DFT results

DFT (r2SCAN) predicts that CsPdPu$_2$S$_4$ (Cmcm, #63) has a saturation magnetisation μ_0M_s of 0.52 T and a spin polarization at E$_F$ of 77 %.
r2SCAN+U gives CoMoF5 (P-1) a mean atomic volume of 14.2 Å3/atom.
r2SCAN+U gives CrAm$_2$TaO$_6$ (C2/m, #12) a mean atomic volume of 12.2 Å3/atom.
HSE06+BSE gives ordered YTa$_{0.5}$Nb$_{0.5}$O$_4$ (P2, #3) (at the lattice parameters of In$_2$TaNbO$_8$) a binding energy of the first direct exciton of 0.932 eV, an optical gap (lowest bright exciton) of 4.857 eV, a reflectance (589 nm) of 14.14 % and an index of refraction n for 589 nm light of 2.206.